{"formula": "Nb₂LiO₅", "sg": "Cmcm", "xc": "DFT (r2SCAN)", "intrinsic resistivity at 300 K [μΩ cm]": 76.0}
{"formula": "CuCNTe", "sg": "P6₃mc", "xc": "PET-OMat-S (machine-learned potential)", "softest optical mode frequency at q = 0 (negative if unstable) [cm-1]": 20.97, "orientation-averaged phonon thermal conductivity at room temperature [W/(m·K)]": 4.083, "lattice thermal conductivity perpendicular to the c axis at room temperature [W/(m·K)]": 3.405, "κL along the c axis at room temperature [W/(m·K)]": 5.438, "average κL at room temperature (isotopically pure) [W/(m·K)]": 4.117}
{"formula": "4H-SnS₂", "sg": "P6₃mc", "case": "Mn_Sn", "xc": "r²SCAN+rVV10, against HSE06's band edges", "donor transition level below the conduction band minimum [eV]": 1.75, "acceptor ionisation energy (EA − EV) [eV]": 2.04, "distance of the deepest charge transition level from the closer band edge [eV]": 0.41}
{"formula": "ZrIr5Al4", "sg": "P4/mmm", "xc": "DFT (r2SCAN)", "ε″ (interband, 3 eV)": 13, "ε″ (interband, 5 eV)": 11}
{"formula": "ZnCrF5", "sg": "P21/c", "xc": "r²SCAN+U", "Curie temperature [K]": 3.1, "mean-field transition temperature TMF [K]": 4.0, "Curie-Weiss temperature θCW [K]": 4.0, "total magnon bandwidth W_mag [meV]": 1.1, "quadratic spin-wave dispersion coefficient [meV Å²]": 2.8, "exchange stiffness constant Aex [pJ/m]": 0.04}
{"formula": "Sc2Te3", "sg": "P-1", "xc": "r²SCAN+rVV10", "E_hull [meV atom⁻¹]": 0.0, "cohesive energy Ec [eV per atom]": 4.63, "ρ [g/cm3]": 5.27, "formation energy per atom including spin-orbit coupling [eV per atom]": -1.434, "observed": "Sc2Te3 (hexagonal): density = 5.29 g/cm³ (298 K); Sc2Te3 (phase not stated): cohesive energy = 4.38 eV per atom (heats of formation)"}
{"formula": "KSb2", "sg": "C2/m", "xc": "r²SCAN+rVV10", "rms atomic displacement of potassium per Cartesian direction at 298 K [Å]": 0.170, "rms atomic displacement of antimony per Cartesian direction at 298 K [Å]": 0.135}
{"formula": "Pt₂Fe", "sg": "Cmcm", "xc": "DFT (r2SCAN)", "magnetic moment [μB per atom]": 1.34}
{"formula": "In₃Sr₄", "sg": "R-3", "xc": "DFT (r2SCAN)", "hyperbolic spectral bandwidth Δ(ħω) [eV]": 0.00, "⟨ε2^inter⟩ (800–2500 nm)": 44}
{"formula": "orthorhombic Ca₂Si", "case": "N_Si", "xc": "r²SCAN with HSE06 band edges", "ZPL (e⁻ capture at q = +1) [eV]": 0.53, "classical ΔEb for nonradiative electron capture at charge +1 [eV]": 0.04}
{"formula": "Mg₃AcSb₃", "sg": "R-3", "xc": "r²SCAN+rVV10", "Vzz(Ac) [×10²¹ V/m²]": -2.15, "electric field gradient asymmetry η at the actinium nucleus": 0.00, "Vzz(Mg) [×10²¹ V/m²]": 0.25, "electric field gradient asymmetry η at the magnesium nucleus": 0.55, "unsigned quadrupole coupling constant (QCC) of Mg [MHz]": 1.22, "highest ν_NQR(Mg) [MHz]": 0.347}
{"formula": "VCrRbCl₆", "sg": "P-31c", "case": "+1.5% (0001) biaxial strain, out-of-plane dimension fixed", "xc": "PBEsol+DMFT", "largest local d moment surviving at long times in the paramagnet [μ_B]": 3.004, "largest instantaneous d-shell magnetic moment [μ_B]": 3.127}